Calculated properties

1. Cr2O3 (R-3c): DFT-r2SCAN shear modulus G 118.2 GPa, Young modulus 304 GPa; vs measured: shear modulus = 130 GPa (α-alumina structure, polycrystal, 300 K), Young's modulus = 276 GPa (probably elevated)
2. Ti2Pd3Cu2 (C2/m): DFT-r2SCAN shear modulus G 63.5 GPa, Young modulus 170 GPa, Poisson's ratio (μ) 0.34, theoretical density 9.11 g/cm3, bulk modulus of elasticity 175 GPa, universal anisotropy factor AU 1.6
3. Ag₃Au (I4/mmm): DFT-r2SCAN shear modulus G 29.8 GPa, Young modulus 82.3 GPa, Poisson's ratio (μ) 0.38, theoretical density 12.5 g/cm3, bulk modulus of elasticity 114 GPa, universal anisotropy factor AU 1.2
4. CaCe(PO4)2 (I-4m2): r²SCAN+rVV10 shear modulus G 52 GPa, Young modulus 138 GPa
5. La₂Ru₂Al₂C (C2/m): DFT-r2SCAN shear modulus G 37.5 GPa, Young modulus 96.8 GPa, Poisson's ratio (μ) 0.29, theoretical density 6.39 g/cm3, bulk modulus of elasticity 70.5 GPa, universal anisotropy factor AU 0.95
6. La6CTe5 (C2/m): r²SCAN+rVV10 shear modulus G 30.4 GPa, Young modulus 78.1 GPa, Poisson's ratio (μ) 0.28, theoretical density 6.50 g/cm3, bulk modulus of elasticity 60.4 GPa, universal anisotropy factor AU 1.8
7. PtAsP (P213): DFT-r2SCAN shear modulus G 115 GPa, Young modulus 282 GPa, Poisson's ratio (μ) 0.23, theoretical density 9.90 g/cm3, bulk modulus of elasticity 171 GPa, universal anisotropy factor AU 0.34
8. Ti₄NiIr (P4/mmm): DFT-r2SCAN shear modulus G 81.3 GPa, Young modulus 210 GPa, Poisson's ratio (μ) 0.29, theoretical density 8.23 g/cm3, bulk modulus of elasticity 170 GPa, universal anisotropy factor AU 0.29
9. Cd₄Ta₂O₉ (P-3c1): DFT-r2SCAN shear modulus G 45 GPa, Young modulus 122 GPa
10. Pr2Ga2Ge (Immm): DFT-r2SCAN shear modulus G 35 GPa, Young modulus 90 GPa
11. Zr₉TiIn₂ (P4/mmm): DFT-r2SCAN shear modulus G 48.7 GPa, Young modulus 125 GPa, Poisson's ratio (μ) 0.29, theoretical density 6.84 g/cm3, bulk modulus of elasticity 98.7 GPa, universal anisotropy factor AU 0.91
12. Sc₇Ni₂Ga (P4₂/nmc): DFT-r2SCAN shear modulus G 36 GPa, Young modulus 94 GPa
13. Y₂PtO₅ (C2/m): DFT-PBEsol shear modulus G 51 GPa, Young modulus 136 GPa
14. Co₃Ir₂ (C2/m): DFT-r2SCAN shear modulus G 103 GPa, Young modulus 266 GPa, Poisson's ratio (μ) 0.29, theoretical density 14.9 g/cm3, bulk modulus of elasticity 213 GPa, universal anisotropy factor AU 1.1
15. HoNiGe2 (Cmcm): DFT-r2SCAN shear modulus G 43.6 GPa, Young modulus 116 GPa, Poisson's ratio (μ) 0.33, theoretical density 8.84 g/cm3, bulk modulus of elasticity 111 GPa, universal anisotropy factor AU 0.58
16. Re2B (C2/m): DFT-r2SCAN shear modulus G 216 GPa, Young modulus 546 GPa
17. Sc₂WFe₃ (P6₃/mmc): DFT-r2SCAN shear modulus G 50.1 GPa, Young modulus 132 GPa, Poisson's ratio (μ) 0.32, theoretical density 7.97 g/cm3, bulk modulus of elasticity 123 GPa, universal anisotropy factor AU 0.28
18. Cs₃Na₂SnP₃ (Cmce): r²SCAN+rVV10 shear modulus G 13.0 GPa, Young modulus 32.8 GPa, Poisson's ratio (μ) 0.26, theoretical density 3.91 g/cm3, bulk modulus of elasticity 23.0 GPa, universal anisotropy factor AU 0.62
19. Sc₅HfAl₄ (P4/mmm): DFT-r2SCAN shear modulus G 41.2 GPa, Young modulus 106 GPa, Poisson's ratio (μ) 0.28, theoretical density 4.24 g/cm3, bulk modulus of elasticity 81.6 GPa, universal anisotropy factor AU 10
20. Sr6Si2O (P21/c): DFT-r2SCAN shear modulus G 20.0 GPa, Young modulus 48.7 GPa, Poisson's ratio (μ) 0.22, theoretical density 3.50 g/cm3, bulk modulus of elasticity 28.1 GPa, universal anisotropy factor AU 0.51
21. tetragonal rutile tin(IV) oxide: DFT-r2SCAN shear modulus G 99 GPa, Young modulus 255 GPa; vs measured: shear modulus = 101.7 GPa, Young's modulus = 263 GPa (298 K)
22. Ba₅Pt₂Zn₅ (C2/m): DFT-r2SCAN shear modulus G 12.6 GPa, Young modulus 32.7 GPa, Poisson's ratio (μ) 0.29, theoretical density 6.22 g/cm3, bulk modulus of elasticity 25.9 GPa, universal anisotropy factor AU 0.27
23. MnNi₂Zn₂ (C2/m): DFT-r2SCAN shear modulus G 53.0 GPa, Young modulus 142 GPa, Poisson's ratio (μ) 0.34, theoretical density 8.29 g/cm3, bulk modulus of elasticity 146 GPa, universal anisotropy factor AU 4.7
24. Zr₄SiC₃ (P6₃/mmc): DFT-r2SCAN shear modulus G 134 GPa, Young modulus 324 GPa